Computed values

Formula	Space group	Functional	Remark	r22 [pm/V]	r41 [pm/V]
CaSiTeO6	#149	r²SCAN	signs depend on the cell's orientation	1.33	-0.02